Computed values

rhombohedral lead metastannate (No. 148) by DFT (PBEsol) => unit-cell volume (hexagonal axes) 499.6 Å³, number of formula units Z 6
rhombohedral CsScSe₂ (No. 166) by r2SCAN+rVV10 => unit-cell volume (hexagonal axes, 12 atoms) 344.6 Å³, volume per atom 28.72 Å³
trigonal Au₅CoSn₆ (No. 164) by SevenNet-0 (machine-learned potential) => unit-cell volume (12 atoms) 270.7 Å³
HfIrSn (P-62m) by DFT (r2SCAN) => unit cell volume (Z = 3) 170.7 Å³, volume per atom 18.97 Å³
MgPt5Ag2 (P2/m) by DFT (r2SCAN) => volume of the unit cell 125.3 Å³, number of formula units Z 1
GaAlAs2 (P3m1) by PBEsol+D3(BJ) => unit cell volume 89.46 Å³, number of formula units Z 1
NaCl-type gallium arsenide by PBE+D3(BJ) => cell volume 150.3 Å³, number of atoms in the cell 8
orthorhombic YPtSn₂ (No. 63) by DFT (r2SCAN) => volume of the unit cell 378.6 Å³, number of atoms in the cell 16
KGaGeSe4 (I-4) by r2SCAN+rVV10 => volume of the unit cell 404.0 Å³, number of atoms in the cell 14, volume per atom 28.86 Å³
orthorhombic Mg₂ZnO₃ (No. 71) by DFT (r2SCAN) => unit cell volume 112.9 Å³, number of atoms in the cell 12
tetragonal WGeSi (No. 129) by DFT (PBEsol) => unit-cell volume (6 atoms) 84.82 Å³, volume per atom 14.14 Å³
FeInHf2O6 (Pc) by r2SCAN+U => volume of the unit cell (80 atoms) 1073 Å³
monoclinic ZrSi₇C₅Ge₃ (No. 6) by DFT (LDA) => unit cell volume (16 atoms) 213.0 Å³, volume per atom 13.31 Å³
tetragonal ZnAl₂GeP₄ (No. 82) by DFT (r2SCAN) => unit cell volume 323.5 Å³, number of formula units Z 2
hexagonal diamond silicon (No. 194) by CHGNet 0.3.0 (machine-learned potential) => volume of the conventional unit cell 81.29 Å³, number of atoms in the cell 4, volume per atom 20.32 Å³
tetragonal Tl₂Cd₂Te₃ (No. 92) by DFT (r2SCAN) => unit cell volume 973.0 Å³, number of formula units Z 4
La2UO6 (C2/m) by DFT (r2SCAN) => volume of the unit cell 256.5 Å³, number of formula units Z 2, volume per atom 14.25 Å³
orthorhombic FeRhAs₂ (No. 31) by PET-OMat-S (machine-learned potential) => unit cell volume (8 atoms) 117.9 Å³, volume per atom 14.74 Å³
tetragonal AgBGeO₄ (No. 82) by DFT (r2SCAN) => cell volume 167.0 Å³, number of atoms in the cell 14
InSbO3 (Pnma) by r2SCANh => unit cell volume 267.0 Å³, number of formula units Z 4
monoclinic Cs₂K₃NaH₄F₂ (No. 5) by r2SCAN+SOC => unit cell volume 561.1 Å³, number of formula units Z 2, volume per atom 23.38 Å³
tetragonal NiRuSi₄ (No. 123) by DFT (r2SCAN) => unit cell volume (Z = 1) 83.13 Å³, volume per atom 13.86 Å³
cubic VFe₂Al (No. 225) by DFT (r2SCAN) => unit cell volume (Z = 4) 181.1 Å³
GeSi3O8 (Imm2) by MACE-MPA-0 (machine-learned potential) => unit cell volume 407.7 Å³, number of atoms in the cell 48